Simulation summary

LiSbS2 [Cc, No. 9] / r²SCAN with spin-orbit coupling / conduction-band-edge spin splitting calculated with r²SCAN: 41 meV / r2SCAN share of the spin texture along one axis near the VBM: 81 % / spin splitting at the top of the valence band with the r2SCAN meta-GGA: 64 meV / linear spin-splitting coefficient at the valence band maximum (r2SCAN): 0.66 eV Å / valence-band-edge valley splitting calculated with r²SCAN: 0.000 meV
chalcopyrite zinc germanium arsenide / r²SCAN with spin-orbit coupling / conduction-band-edge spin splitting calculated with r²SCAN: 0.000 meV / r2SCAN Rashba coefficient αR at the CBM: 0.06 eV Å / fraction of the CBM spin texture along a single axis (r2SCAN): 50 % / r2SCAN overall share of conduction-band-edge spins along a single axis: 50 % / valence-band-edge valley splitting calculated with r²SCAN: 0.000 meV
Tl3SbS3 [R3m, No. 160] / r²SCAN with spin-orbit coupling / conduction-band-edge spin splitting calculated with r²SCAN: 496 meV / spin splitting at the top of the valence band with the r2SCAN meta-GGA: 0.000 meV / αR (VBM, r2SCAN): 0.02 eV Å / valence-band-edge valley splitting calculated with r²SCAN: 0.000 meV
Lu2H2SeI2 [Imm2, No. 44] / r²SCAN with spin-orbit coupling / conduction-band-edge spin splitting calculated with r²SCAN: 101 meV / r2SCAN share of the spin texture along one axis near the VBM: 95 % / spin splitting at the top of the valence band with the r2SCAN meta-GGA: 5 meV / αR (VBM, r2SCAN): 0.14 eV Å / valence-band-edge valley splitting calculated with r²SCAN: 0.000 meV
LaPbNaF6 [P3, No. 143] / r²SCAN with spin-orbit coupling / conduction-band-edge spin splitting calculated with r²SCAN: 202 meV / spin splitting at the top of the valence band with the r2SCAN meta-GGA: 0.000 meV / αR (VBM, r2SCAN): 0.00 eV Å / valence-band-edge valley splitting calculated with r²SCAN: 0.000 meV
cubic potassium hexabromoplatinate(IV) / r²SCAN with spin-orbit coupling / conduction-band-edge spin splitting calculated with r²SCAN: 0.000 meV / spin splitting at the top of the valence band with the r2SCAN meta-GGA: 0.000 meV / spin-orbit split-off energy ΔSO (r2SCAN): 0.285 eV / coefficient of the k-linear term in the conduction-band-edge spin splitting calculated with r2SCAN: 0.00 eV Å / linear spin-splitting coefficient at the valence band maximum (r2SCAN): 0.00 eV Å